crystal & functional & remark & alloy formation energy referenced to the Fm$\bar{3}$m phases of aluminum and titanium [meV atom⁻¹] \\
\hline
gamma-TiAl & PET-OMAD-S (machine-learned potential) & doubtful: the cell and its end members may not have kept one structure & -434.1 \\